First-principles data

SnHgCuNaSSe3 (space group P1) was studied in DFT-PBEsol, where its unit cell volume equals 207.9 Å³ and its number of atoms in the cell equals 8.
Pt2Rh3RuIr (space group Cm) was studied in DFT-PBEsol, where its volume of the unit cell equals 195.5 Å³ and its number of atoms in the cell equals 14.
Y2RuO6 (space group C2/c) was studied in r2SCAN+rVV10, where its unit cell volume (Z = 8) equals 902.9 Å³.
Within PET-OMAD-S (machine-learned potential), AlScSrTeSe3 (space group Aem2) is found to have a cell volume V (Z = 4) of 796.5 Å³ and a volume per atom of 28.45 Å³.
PtHgRb2Br6 (space group Fm-3m) was studied in r2SCAN+rVV10, where its volume of the conventional unit cell equals 1265 Å³ and its number of atoms in the cell equals 40.
Within DFT-r2SCAN, Pd4DyAs3 (space group P4/mmm) is found to have a conventional cell volume (8 atoms) of 142.8 Å³.
In4BAs3Sb2 (space group R3m) was studied in BEEF-vdW, where its volume of the unit cell (hexagonal axes) equals 878.4 Å³ and its number of atoms in the cell equals 30.
Within DFT-PBE, Ga2PAs (space group P3m1) is found to have a unit cell volume (8 atoms) of 177.9 Å³.
Cu3TaTi2 (space group P2/m) was studied in HSE12+SOC, where its conventional cell volume equals 87.06 Å³ and its number of atoms in the cell equals 6.
CsLaTi2Se6 (space group P-6m2) was studied in SevenNet-l3i5 (machine-learned potential), where its volume of the unit cell equals 257.2 Å³, its number of atoms in the cell equals 10 and its volume per atom equals 25.72 Å³.
Within SevenNet-0 (machine-learned potential), PdPtFe2SiGe (space group P4mm) is found to have a conventional cell volume (6 atoms) of 79.74 Å³ and a volume per atom of 13.29 Å³.
ZrHf7O16 (space group P1) was studied in DFT-r2SCAN, where its cell volume V equals 267.8 Å³ and its number of formula units Z equals 1.
Cu2SrF6 (space group C2/m) was studied in DFT-r2SCAN, where its unit-cell volume equals 261.2 Å³ and its number of atoms in the cell equals 18.
Cd2SbCl (space group R-3m) was studied in DFT-PBE, where its volume of the unit cell (hexagonal axes) equals 333.3 Å³ and its number of atoms in the cell equals 12.
Hg2GeTe4 (space group I-4) was studied in SevenNet-l3i5 (machine-learned potential), where its unit cell volume equals 481.8 Å³ and its number of atoms in the cell equals 14.
Pt4PdSr2Si3 (space group P-4m2) was studied in DFT-r2SCAN, where its unit cell volume (Z = 1) equals 187.7 Å³.
Within DFT-r2SCAN, half-Heusler TiCoSb (space group F-43m) is found to have a cell volume V of 200.5 Å³, a number of formula units Z of 4 and a volume per atom of 16.71 Å³.
Ga2Sb2SeSTe4 (space group P2/m) was studied in r2SCAN+D3(BJ), where its unit cell volume (10 atoms) equals 277.2 Å³.
Pt2BaP (space group Fddd) was studied in DFT-PBEsol, where its volume of the unit cell equals 821.6 Å³ and its number of atoms in the cell equals 32.
Within PET-OMat-S (machine-learned potential), InCr2Y2 (space group Cmmm) (remark: doubtful: it relaxed to a cell whose proportions differ from the given one's by over 8%) is found to have a unit cell volume of 230.3 Å³ and a number of atoms in the cell of 10.
IrGeAs (space group Pmn21) was studied in DFT-r2SCAN, where its unit cell volume equals 102.4 Å³ and its number of formula units Z equals 2.
Within r2SCAN+rVV10, ReVCr22O72 (space group Pm) is found to have a unit cell volume (96 atoms) of 1320 Å³ and a volume per atom of 13.75 Å³.
Within BLYP, Al2GaSrAs (space group P3m1) is found to have a unit-cell volume (5 atoms) of 128.0 Å³ and a volume per atom of 25.59 Å³.
Zn6S5Te (space group P3m1) was studied in DFT-PBE, where its volume of the conventional unit cell equals 260.9 Å³ and its number of formula units Z equals 1.
Within LAK, TiVRu2 (space group Fm-3m) is found to have a cell volume of 230.4 Å³ and a number of atoms in the cell of 16.
cubic mercuric telluride (space group F-43m) was studied in DFT-r2SCAN, where its volume of the unit cell equals 284.2 Å³, its number of atoms in the cell equals 8 and its volume per atom equals 35.52 Å³.
ReNb (space group Cmme) was studied in DFT-PBEsol, where its unit cell volume (8 atoms) equals 127.5 Å³.
Within MACE-MPA-0 (machine-learned potential), Al2YLaO6 (space group R32) is found to have a conventional cell volume (hexagonal axes, 30 atoms) of 324.5 Å³.
Within DFT-HSE06, Ag3ZnCu2Gd6 (space group I4mm) is found to have a cell volume V (Z = 2) of 573.0 Å³.
Mo3O5 (space group P-3c1) was studied in r2SCAN+U, where its cell volume (48 atoms) equals 561.6 Å³.
Within rev-vdW-DF2, VHf2S2Se4 (space group Cm) is found to have a unit cell volume of 399.6 Å³, a number of formula units Z of 2 and a volume per atom of 22.20 Å³.
φ-In2Ag (space group I4/mcm) was studied in TM, where its unit cell volume (12 atoms) equals 259.6 Å³.